{"compound": "C9H15BN8", "space_group": "P-1, No. 2", "method": "r2SCAN+rVV10 shifted to the HSE06 gap", "onset of direct absorption at 1 per μm [eV]": 5.92, "calculated onset above band gap [eV]": 0.05, "onset of direct absorption at 10 per μm [eV]": 5.93, "direct absorption at 589 nm [per μm]": 0.00, "efficiency of an ideal solar cell 0.5 μm thick by direct absorption [%]": 0.0}
{"compound": "ordered MgTe0.2Se0.8", "space_group": "I-4m2, No. 119", "system": "neutral magnesium vacancy defect, Wyckoff position 4e at (0, 0, 0.19), Mg-rich limit", "method": "r2SCAN+rVV10", "change of net moment [μB]": 0.0}